DFT results

Compound & Symmetry & Method & Result \\
\hline
Sc$_2$NiRu & P4/mmm, No. 123 & r2SCAN & shortest Sc–Ni bond length 2.75 Å; shortest Sc–Ru bond length 2.75 Å \\
MgIn$_2$N$_2$ & R-3m, No. 166 & r2SCAN & shortest In–N bond length 2.22 Å; shortest Mg–N bond length 2.31 Å \\
AgCuZnSnSe$_4$ & I-4, No. 82 & r2SCAN+rVV10 & shortest Cu–Se bond length 2.41 Å; shortest Zn–Se bond length 2.44 Å; shortest Sn–Se bond length 2.58 Å; shortest Ag–Se bond length 2.61 Å \\
BaIr$_3$Sn$_2$ & P6/mmm, No. 191 & r2SCAN & shortest Ir–Sn bond length 2.67 Å; shortest Ba–Sn bond length 3.45 Å \\
HgSnBrCl & Pm, No. 6 & r2SCAN+rVV10 & shortest Sn–Br bond length 2.72 Å; shortest Sn–Cl bond length 2.75 Å; shortest Hg–Sn bond length 3.00 Å \\
SrCaCe2As4 & P2/m & r2SCAN+rVV10 & shortest Ce–As bond length 2.91 Å; shortest Ca–As bond length 3.09 Å; shortest Sr–As bond length 3.12 Å \\
Cu$_2$NbGe & P4/mmm, No. 123 & r2SCAN & shortest Cu–Cu distance 2.65 Å; shortest Nb–Ge bond length 2.65 Å \\
RbNaHgI$_4$ & P2$_1$/m, No. 11 & r2SCAN+rVV10 & shortest Hg–I bond length 2.76 Å; shortest Na–I bond length 3.11 Å; shortest Rb–I bond length 3.56 Å \\
LaRh$_2$Sb & Pnma, No. 62 & r2SCAN & shortest Rh–Sb bond length 2.63 Å; shortest La–Rh bond length 3.00 Å \\
RaGdFe$_2$O$_5$ & P4/mmm, No. 123 & r2SCAN+U & shortest Fe–O bond length 2.01 Å; shortest Gd–O bond length 2.45 Å; shortest Ra–O bond length 2.81 Å \\
SnAsTe3 & P21/m & r2SCAN+rVV10 & shortest As–Te bond length 2.69 Å; shortest Sn–Te bond length 2.94 Å \\
Mg$_6$Pd & Cmcm, No. 63 & r2SCAN & shortest Mg–Pd bond length 2.71 Å \\
zavaritskite (BiOF) & P4/nmm, No. 129 & r2SCAN & shortest Bi–O bond length 2.34 Å; shortest Bi–F bond length 2.58 Å \\
Cs$_2$LiSrCl$_5$ & Cmc2$_1$, No. 36 & r2SCAN+rVV10 & shortest Li–Cl bond length 2.27 Å; shortest Sr–Cl bond length 2.81 Å; shortest Cs–Cl bond length 3.33 Å \\
BaCr$_{10}$O$_{15}$ & Cmce, No. 64 & r2SCAN+U & shortest Cr–O bond length 1.93 Å; shortest Ba–O bond length 2.73 Å \\
BaAg$_3$ & Pmmn, No. 59 & r2SCAN & shortest Ag–Ag distance 2.80 Å; shortest Ba–Ag bond length 3.33 Å \\
Pd$_2$PtGa$_8$ & C2/m, No. 12 & r2SCAN & shortest Ga–Ga distance 2.47 Å; shortest Pt–Ga bond length 2.51 Å; shortest Pd–Ga bond length 2.61 Å \\
BaSrAl$_4$O$_8$ & Imm2, No. 44 & r2SCAN & shortest Al–O bond length 1.75 Å; shortest Sr–O bond length 2.55 Å; shortest Ba–O bond length 2.80 Å \\
CsK$_2$TiBr$_6$ & P1, No. 1 & r2SCAN+U+rVV10 & shortest Ti–Br bond length 2.60 Å; shortest K–Br bond length 3.18 Å; shortest Cs–Br bond length 3.42 Å \\
Cu$_3$Au$_{12}$Al & P4/mmm, No. 123 & r2SCAN & shortest Cu–Au bond length 2.82 Å; shortest Au–Au distance 2.83 Å; shortest Au–Al bond length 2.85 Å \\
Ca$_3$Au$_9$Al$_2$ & Immm, No. 71 & r2SCAN & shortest Au–Al bond length 2.66 Å; shortest Au–Au distance 2.72 Å; shortest Ca–Au bond length 3.12 Å \\
Sc3Co & Pnma & r2SCAN & shortest Sc–Co bond length 2.45 Å \\
LiAgTe & F-43m, No. 216 & r2SCAN & shortest Ag–Te bond length 2.86 Å; shortest Li–Te bond length 2.86 Å \\
Pd$_8$In$_2$Bi & P4/mmm, No. 123 & r2SCAN & shortest Pd–Bi bond length 2.76 Å; shortest Pd–In bond length 2.82 Å; shortest Pd–Pd distance 2.82 Å \\